NaBa3TaO6 (R-3c), K on Ba's site by r2SCAN with HSE06 band edges → zero phonon line (electron capture at charge 0) 3.93 eV, relaxation energy (electron capture at charge 0) 1.22 eV, mean phonon energy (electron capture at charge 0) 47 meV, lower bound on the Huang Rhys factor (electron capture at charge 0) 25.9, classical barrier to nonradiative capture (electron capture at charge 0) 1.50 eV, emission peak if radiative (electron capture at charge 0) 2.71 eV
GaLiK2F6 (#225), gallium antisite on the lithium site by r2SCAN with HSE06 band edges (remark: further charges may be stable) → zero phonon line (hole capture at charge 0) 5.72 eV, relaxation energy (hole capture at charge 0) 2.10 eV, mean phonon energy (hole capture at charge 0) 57 meV, lower bound on the Huang Rhys factor (hole capture at charge 0) 37.1, emission peak if radiative (hole capture at charge 0) 3.61 eV